First-principles data

formula; symmetry; system; theory; remark; magnetic moment [μB/atom]; experiment
orthorhombic CrNiPt; #44; -; r2SCAN; -; 0.00; -
rhombohedral CaCl6Ga2; #148; -; r2SCAN+rVV10; -; 0.00; -
RbAuCl3; Pm-3m; -; r2SCAN+rVV10; -; 0.00; -
orthorhombic LiN2Sr; #38; -; r2SCAN; the magnetic order is undecided; 0.00; -
orthorhombic BHfRu7; #51; -; r2SCAN; -; 0.00; -
tetragonal rhenium tetrachloride (ReCl4); #139; -; r2SCAN+rVV10; -; 0.00; -
orthorhombic GeLaNaSe4; #40; -; r2SCAN+rVV10; -; 0.00; -
rhombohedral NaSe2Y; #166; -; r2SCAN+rVV10; -; 0.00; -
hexagonal Sb2SiZr6; #189; -; r2SCAN; -; 0.00; -
Fe3O5; Cmcm; -; r2SCAN+U; -; 0.00; -
pyrite-type MnSe2; Pa-3; -; r2SCAN+rVV10; -; 0.00; MnSe2 (P-3m1): saturation moment per atom 1.3 μB (monolayer, film, approximate, MBE-grown on GaSe-seeded GaAs)
CsAgTe; P-6m2; -; r2SCAN+rVV10; -; 0.00; -
cubic CoV3; #223; same cell size and shape as V3Ir; revPBE; -; 0.00; -
rhombohedral BiF6Tl; #166; -; HSE06; -; 0.00; -
monoclinic CsPSiTe; #12; -; r2SCAN+rVV10; -; 0.00; -
triclinic Ge2K4SiTe6; #1; -; PBEsol; -; 0.00; -
orthorhombic CsPSe4Sr; #62; -; r2SCAN+rVV10; -; 0.00; -
hexagonal CrGe3Nd; #194; -; PBE; 4f moments left out; 0.28; -
monoclinic Cl6ErMgNa; #5; -; r2SCAN+rVV10; 4f moments left out; 0.00; -
monoclinic molybdenum diselenide (MoSe2); #12; -; HSE06+D3; -; 0.00; -
rhombohedral ClCu3Se3Te; #160; -; r2SCAN+rVV10; -; 0.00; -
trigonal Ge2N4Zr; #164; -; r2SCAN+rVV10; -; 0.00; -
CsRuAs; P4/nmm; -; PBE; -; 0.00; -
hexagonal F3RbV; #194; -; r2SCAN; -; 0.00; -
orthorhombic CaGaPd; #62; -; r2SCAN; -; 0.00; -
LaRuGe; P4/nmm; -; PBE; -; 0.00; -
zeta-C3Ta4; #166; -; r2SCAN; -; 0.00; -
LaBiTe; P4/nmm; -; r2SCAN+rVV10; -; 0.00; -
tetragonal Au2O4Pd; #88; -; r2SCAN+rVV10; -; 0.00; -
hexagonal AuLi2P; #194; -; r2SCAN; -; 0.00; -
PdSnS; P213; -; HSE06; -; 0.00; -
monoclinic Br2NbS2; #12; -; r2SCAN; -; 0.00; -